First-principles data

## Fe₂WAl (space group Fm3̄m)
r²SCAN results
free-carrier plasma energy without interband screening: 4.08 eV
position of the lowest plasmon resonance: 21.58 eV
fraction of incident sunlight absorbed by an opaque specimen: 44 %
daylight transmittance of a 10 nm film: 19 %
avg. Im ε_inter for λ from 800 to 2500 nm: 29